Computed values

Compound  Symmetry  Functional  Remark  Result
NiCo₃S₄  #12  r²SCAN+rVV10  -  magnetic moment 0.00 μB per formula unit
MnNbPO₂(PO₄)  #14  r²SCAN+U+rVV10  the magnetic order is undecided  total magnetic moment 2.5 μB/formula unit